First-principles data

With PBEsol, we obtain for RhCo3Ni [Imm2] a unit cell volume of 111.0 Å³ and a number of formula units Z of 2. Calculations on NaZn2InTe4 [I-42m] with r2SCAN yield a cell volume (Z = 2) of 527.5 Å³. With MACE-MPA-0 (machine-learned potential), we obtain for Pt4CuAg [I-4m2, tetragonal] a cell volume V of 202.7 Å³ and a number of atoms in the cell of 12. Calculations on WRu8 [I4/mmm, tetragonal] with GFN1-xTB (tight binding) yield a volume of the conventional unit cell of 259.3 Å³, a number of formula units Z of 2 and a volume per atom of 14.41 Å³. Calculations on rhombohedral lanthanum gallate [R-3c, rhombohedral] with PBEsol yield a unit cell volume (hexagonal axes) of 351.1 Å³ and a number of formula units Z of 6. With AM05, we obtain for L12 ZrRh3 [Pm-3m, cubic] a unit-cell volume of 59.24 Å³, a number of atoms in the cell of 4 and a volume per atom of 14.81 Å³. With r2SCAN, we obtain for Al4HfZrC5 [R3m] a unit cell volume (hexagonal axes) of 392.1 Å³ and a number of atoms in the cell of 33. Calculations on SrBr2·2H2O [C2/c, monoclinic] with r2SCAN+rVV10 yield a cell volume V of 521.3 Å³ and a number of formula units Z of 4. With PET-MAD-S 1.6 (machine-learned potential), we obtain for half-Heusler ScAuSn [F-43m] a unit cell volume of 269.9 Å³, a number of formula units Z of 4 and a volume per atom of 22.49 Å³. With PET-MAD-S 1.6 (machine-learned potential), we obtain for ZrHfMo4N6 [P-3m1, trigonal] a unit cell volume of 128.3 Å³ and a number of formula units Z of 1. With r2SCAN+D4, we obtain for orthorhombic ruthenium sesquisilicide a volume of the conventional unit cell (Z = 8) of 544.4 Å³. Calculations on Lu4Ag3F15 [P-6, hexagonal] with HSE06 yield a volume of the unit cell (Z = 2) of 564.1 Å³ and a volume per atom of 12.82 Å³. Calculations on V2WSi6 [C222] with MACE-MPA-0 (machine-learned potential) yield a unit cell volume of 232.2 Å³, a number of formula units Z of 2 and a volume per atom of 12.90 Å³. With HSE06, we obtain for MoCdInF6 [P312, trigonal] a unit cell volume of 171.1 Å³, a number of formula units Z of 1 and a volume per atom of 19.01 Å³. With PBE+U, we obtain for KNi2F6 [Fm-3m, cubic] a cell volume V (36 atoms) of 499.3 Å³. Calculations on Zn4SSe2Te [I-42m, tetragonal] with PBEsol yield a conventional cell volume of 364.4 Å³ and a number of atoms in the cell of 16. Calculations on CaSi2Sb [P21/m] with r2SCAN yield a unit-cell volume (80 atoms) of 2086 Å³. Calculations on CuZnP2O7 [C2, monoclinic] with PBEsol yield a conventional cell volume of 239.1 Å³ and a number of atoms in the cell of 22. With PET-OMAD-S+D3(BJ) (machine-learned potential), we obtain for CdMg2ZnSe2Te2 [Cmm2, orthorhombic] a conventional cell volume of 443.9 Å³ and a number of formula units Z of 2. Calculations on Bi4O5S [Aea2, orthorhombic] with r2SCAN+rVV10 yield a volume of the conventional unit cell (Z = 8) of 1456 Å³ and a volume per atom of 18.20 Å³. With PET-OMat-S+D3(BJ) (machine-learned potential), we obtain for bismuth telluride [P2_1/m, monoclinic] a unit cell volume (10 atoms) of 347.5 Å³. Calculations on Na2AuBi [Cmcm, orthorhombic] with r2SCAN+rVV10 yield a conventional cell volume of 417.3 Å³ and a number of formula units Z of 4. Calculations on boron phosphide [P4_2/mnm, tetragonal] with r2SCAN+rVV10 yield a cell volume V (8 atoms) of 98.16 Å³. With r2SCANh, we obtain for hexagonal perovskite Ba5Nb4O15 a unit cell volume (Z = 1) of 343.4 Å³.